Crystal & Symmetry & Theory & Result \\
\hline
ZnAl & Cmmm & optB86b-vdW & unit cell volume (Z = 2) 65.40 Å³ \\
Cs$_2$ZnGe$_2$O$_6$ & C222$_1$ & DFT (r2SCAN) & unit cell volume (44 atoms) 768.2 Å³ \\
Au$_2$SnBi & P3m1 & DFT (PBEsol) & unit cell volume 382.3 Å³; number of formula units Z 4 \\
TaNbCo$_6$ & P4/mmm & DFT (LDA) & unit cell volume (8 atoms) 90.08 Å³ \\
BaMgPdCd & Cm & DFT (r2SCAN) & unit cell volume (8 atoms) 227.7 Å³ \\
KPF$_6$ & R$\bar{3}$ & LAK & unit cell volume (hexagonal axes, Z = 3) 290.8 Å³ \\
GeSb$_3$Te$_5$I & R3m & r2SCAN+D4 & unit cell volume (hexagonal axes) 990.0 Å³; number of atoms in the cell 30; volume per atom 33.00 Å³ \\
Sc3MgRu2 & P4/mmm & DFT (r2SCAN) & unit cell volume 113.6 Å³; number of atoms in the cell 6 \\
Li$_8$SnO$_6$ & P6$_3$cm & DFT (r2SCAN) & unit cell volume 294.7 Å³; number of formula units Z 2; volume per atom 9.824 Å³ \\
In & I4/mmm & DFT (PBE) & unit cell volume (2 atoms) 55.33 Å³; volume per atom 27.66 Å³ \\
LaTiTaO$_6$ & Pna2$_1$ & DFT (r2SCAN) & unit cell volume 452.9 Å³; number of atoms in the cell 36; volume per atom 12.58 Å³ \\
1T-TaS$_2$ & - & BEEF-vdW & unit cell volume (3 atoms) 63.18 Å³; volume per atom 21.06 Å³ \\